First-principles data

Calculations on amorphous Ti89Si11 oxide with r2SCAN+rVV10 (remark: a learned potential made the glass; this method failed its lab check; its conductivities tend to be low) yield a thermal conductivity (Allen-Feldman, 300 K) of 1.10 W/(m K) and a thermal diffusivity coefficient at 300 K of 0.439 mm²/s.

Calculations on amorphous Zn–W–In–O (27.6 at.% Zn, 8.1 at.% W, 4.9 at.% In and 59.3 at.% O) with r2SCAN+rVV10 (remark: a learned potential made the glass; this method failed its lab check; its conductivities tend to be low) yield a thermal conductivity (Allen-Feldman, 300 K) of 0.621 W/(m K) and a thermal diffusivity coefficient at 300 K of 0.250 mm²/s.

With r2SCAN+rVV10, we obtain for amorphous Si–Al–Zr–O (18.1 at.% Si, 8.7 at.% Al, 8 at.% Zr and 65.2 at.% O) (remark: a learned potential made the glass; this method failed its lab check; its conductivities tend to be low) a thermal conductivity (Allen-Feldman, 300 K) of 0.835 W/(m K) and a thermal diffusivity coefficient at 300 K of 0.426 mm²/s.

With r2SCAN+rVV10, we obtain for amorphous Hf–Ta–O (17.1 at.% Hf, 14 at.% Ta and 69 at.% O) (remark: a learned potential made the glass; this method failed its lab check; its conductivities tend to be low) a thermal conductivity (Allen-Feldman, 300 K) of 0.758 W/(m K) and a thermal diffusivity coefficient at 300 K of 0.315 mm²/s.

With r2SCAN+rVV10, we obtain for amorphous Zn76Hf24 oxide (remark: a learned potential made the glass; this method failed its lab check; its conductivities tend to be low) a thermal conductivity (Allen-Feldman, 300 K) of 0.741 W/(m K) and a thermal diffusivity coefficient at 300 K of 0.280 mm²/s.

With r2SCAN+rVV10, we obtain for amorphous GeAsSbSe (atomic ratio Ge:As:Sb:Se = 31:11:16:42) (remark: a learned potential made the glass; this method failed its lab check; its conductivities tend to be low) a thermal conductivity (Allen-Feldman, 300 K) of 0.171 W/(m K) and a thermal diffusivity coefficient at 300 K of 0.121 mm²/s.

Calculations on amorphous Zr–Si–O (24.3 at.% Zr, 9 at.% Si and 66.7 at.% O) with r2SCAN+rVV10 (remark: a learned potential made the glass; this method failed its lab check; its conductivities tend to be low) yield a thermal conductivity (Allen-Feldman, 300 K) of 0.921 W/(m K) and a thermal diffusivity coefficient at 300 K of 0.392 mm²/s.

With r2SCAN+rVV10, we obtain for amorphous Ge3Se3S4 (remark: a learned potential made the glass; this method failed its lab check; its conductivities tend to be low) a thermal conductivity (Allen-Feldman, 300 K) of 0.165 W/(m K) and a thermal diffusivity coefficient at 300 K of 0.129 mm²/s.

With r2SCAN+rVV10, we obtain for amorphous Si–B–Li–O (18.5 at.% Si, 16.7 at.% B, 1.9 at.% Li and 63 at.% O) (remark: a learned potential made the glass; the cells have voids; this method failed its lab check; its conductivities tend to be low) a thermal conductivity (Allen-Feldman, 300 K) of 0.766 W/(m K) and a thermal diffusivity coefficient at 300 K of 0.449 mm²/s.

Calculations on amorphous Pb–Al–La–Te–O (7.1 at.% Pb, 5.6 at.% Al, 5.6 at.% La, 19.2 at.% Te and 62.4 at.% O) with r2SCAN+rVV10 (remark: a learned potential made the glass; this method failed its lab check; its conductivities tend to be low) yield a thermal conductivity (Allen-Feldman, 300 K) of 0.449 W/(m K) and a thermal diffusivity coefficient at 300 K of 0.227 mm²/s.

With r2SCAN+rVV10, we obtain for amorphous SiC:H (22 at.% Si, 46 at.% C and 32 at.% H, mass density 2.333 g cm⁻³) (remark: a learned potential made the glass; this method failed its lab check; its conductivities tend to be low) a thermal conductivity (Allen-Feldman, 300 K) of 0.906 W/(m K) and a thermal diffusivity coefficient at 300 K of 0.459 mm²/s.

Calculations on amorphous Hf50Ti33W17 oxide with r2SCAN+rVV10 (remark: a learned potential made the glass; this method failed its lab check; its conductivities tend to be low) yield a thermal conductivity (Allen-Feldman, 300 K) of 0.736 W/(m K) and a thermal diffusivity coefficient at 300 K of 0.308 mm²/s.

With r2SCAN+rVV10, we obtain for amorphous Hf–Al–O–N (26.8 at.% Hf, 9.9 at.% Al, 52.5 at.% O and 10.7 at.% N) (remark: a learned potential made the glass; this method failed its lab check; its conductivities tend to be low) a thermal conductivity (Allen-Feldman, 300 K) of 0.841 W/(m K) and a thermal diffusivity coefficient at 300 K of 0.329 mm²/s.

Calculations on amorphous As33Ga12Se31Te24 with r2SCAN+rVV10 (remark: a learned potential made the glass; this method failed its lab check; its conductivities tend to be low) yield a thermal conductivity (Allen-Feldman, 300 K) of 0.145 W/(m K) and a thermal diffusivity coefficient at 300 K of 0.109 mm²/s.

With r2SCAN+rVV10, we obtain for amorphous La–Hf–O–N (25.4 at.% La, 15.6 at.% Hf, 38.3 at.% O and 20.6 at.% N) (remark: a learned potential made the glass; this method failed its lab check; its conductivities tend to be low) a thermal conductivity (Allen-Feldman, 300 K) of 0.705 W/(m K) and a thermal diffusivity coefficient at 300 K of 0.343 mm²/s.

Calculations on amorphous Si–Mg–P–O (26.1 at.% Si, 7.1 at.% Mg, 2.1 at.% P and 64.7 at.% O) with r2SCAN+rVV10 (remark: a learned potential made the glass; the cells have voids; this method failed its lab check; its conductivities tend to be low) yield a thermal conductivity (Allen-Feldman, 300 K) of 0.924 W/(m K) and a thermal diffusivity coefficient at 300 K of 0.514 mm²/s.

Calculations on amorphous Si73C27 at 2.199 g/cm³ with r2SCAN+rVV10 (remark: a learned potential made the glass; this method failed its lab check; its conductivities tend to be low) yield a thermal conductivity (Allen-Feldman, 300 K) of 0.663 W/(m K) and a thermal diffusivity coefficient at 300 K of 0.400 mm²/s.

With r2SCAN+rVV10, we obtain for amorphous Al82Si12Hf6 oxynitride with 50% N (remark: a learned potential made the glass; this method failed its lab check; its conductivities tend to be low) a thermal conductivity (Allen-Feldman, 300 K) of 1.30 W/(m K) and a thermal diffusivity coefficient at 300 K of 0.555 mm²/s.

With r2SCAN+rVV10, we obtain for amorphous Hf–Mg–Al–O (26.7 at.% Hf, 6.8 at.% Mg, 2.5 at.% Al and 64 at.% O) (remark: a learned potential made the glass; this method failed its lab check; its conductivities tend to be low) a thermal conductivity (Allen-Feldman, 300 K) of 0.852 W/(m K) and a thermal diffusivity coefficient at 300 K of 0.327 mm²/s.

Calculations on amorphous SiN:H (40 at.% Si, 35 at.% N and 25 at.% H, mass density 2.564 g cm⁻³) with r2SCAN+rVV10 (remark: a learned potential made the glass; this method failed its lab check; its conductivities tend to be low) yield a thermal conductivity (Allen-Feldman, 300 K) of 0.978 W/(m K) and a thermal diffusivity coefficient at 300 K of 0.493 mm²/s.

With r2SCAN+rVV10, we obtain for amorphous Sb25Ge10Se55Te10 (remark: a learned potential made the glass; this method failed its lab check; its conductivities tend to be low) a thermal conductivity (Allen-Feldman, 300 K) of 0.147 W/(m K) and a thermal diffusivity coefficient at 300 K of 0.116 mm²/s.

With r2SCAN+rVV10, we obtain for amorphous SiNOH (atomic ratio Si:N:O:H = 30:17:10:43, mass density 2.040 g cm⁻³) (remark: a learned potential made the glass; this method failed its lab check; its conductivities tend to be low) a thermal conductivity (Allen-Feldman, 300 K) of 0.564 W/(m K) and a thermal diffusivity coefficient at 300 K of 0.306 mm²/s.

Calculations on amorphous As5Te80Se15 with r2SCAN+rVV10 (remark: a learned potential made the glass; this method failed its lab check; its conductivities tend to be low) yield a thermal conductivity (Allen-Feldman, 300 K) of 0.143 W/(m K) and a thermal diffusivity coefficient at 300 K of 0.125 mm²/s.

With r2SCAN+rVV10, we obtain for amorphous Sn50Zn34Al16 oxide (remark: a learned potential made the glass; this method failed its lab check; its conductivities tend to be low) a thermal conductivity (Allen-Feldman, 300 K) of 0.800 W/(m K) and a thermal diffusivity coefficient at 300 K of 0.312 mm²/s.

Calculations on amorphous Si69Al31 oxide with r2SCAN+rVV10 (remark: a learned potential made the glass; the cells have voids; this method failed its lab check; its conductivities tend to be low) yield a thermal conductivity (Allen-Feldman, 300 K) of 0.924 W/(m K) and a thermal diffusivity coefficient at 300 K of 0.519 mm²/s.

With r2SCAN+rVV10, we obtain for amorphous Si–Al–O (20.5 at.% Si, 15.4 at.% Al and 64.1 at.% O) (remark: a learned potential made the glass; this method failed its lab check; its conductivities tend to be low) a thermal conductivity (Allen-Feldman, 300 K) of 0.985 W/(m K) and a thermal diffusivity coefficient at 300 K of 0.521 mm²/s.

With r2SCAN+rVV10, we obtain for amorphous GaGeSeS (atomic ratio Ga:Ge:Se:S = 20:18:12:50) (remark: a learned potential made the glass; this method failed its lab check; its conductivities tend to be low) a thermal conductivity (Allen-Feldman, 300 K) of 0.238 W/(m K) and a thermal diffusivity coefficient at 300 K of 0.162 mm²/s.

Calculations on amorphous In–W–Ge–Si–O (22.8 at.% In, 6.3 at.% W, 3.9 at.% Ge, 2.1 at.% Si and 65 at.% O) with r2SCAN+rVV10 (remark: a learned potential made the glass; this method failed its lab check; its conductivities tend to be low) yield a thermal conductivity (Allen-Feldman, 300 K) of 0.620 W/(m K) and a thermal diffusivity coefficient at 300 K of 0.271 mm²/s.

Calculations on amorphous Si75Y25 oxide with r2SCAN+rVV10 (remark: a learned potential made the glass; this method failed its lab check; its conductivities tend to be low) yield a thermal conductivity (Allen-Feldman, 300 K) of 0.777 W/(m K) and a thermal diffusivity coefficient at 300 K of 0.412 mm²/s.

Calculations on amorphous Ta–Nb–La–O (18.5 at.% Ta, 7.1 at.% Nb, 4.2 at.% La and 70.2 at.% O) with r2SCAN+rVV10 (remark: a learned potential made the glass; this method failed its lab check; its conductivities tend to be low) yield a thermal conductivity (Allen-Feldman, 300 K) of 0.682 W/(m K) and a thermal diffusivity coefficient at 300 K of 0.313 mm²/s.

Calculations on amorphous Si–O–N (36.4 at.% Si, 45.2 at.% O and 18.4 at.% N) with r2SCAN+rVV10 (remark: a learned potential made the glass; the cells have voids; this method failed its lab check; its conductivities tend to be low) yield a thermal conductivity (Allen-Feldman, 300 K) of 0.964 W/(m K) and a thermal diffusivity coefficient at 300 K of 0.554 mm²/s.

With r2SCAN+rVV10, we obtain for amorphous Hf81Ba19 oxide (remark: a learned potential made the glass; this method failed its lab check; its conductivities tend to be low) a thermal conductivity (Allen-Feldman, 300 K) of 0.680 W/(m K) and a thermal diffusivity coefficient at 300 K of 0.297 mm²/s.